First-principles data

formula; space group; method; volume of the conventional unit cell [Å³]; number of formula units Z
MnSn; P2_13; rev-vdW-DF2; 134.6; 4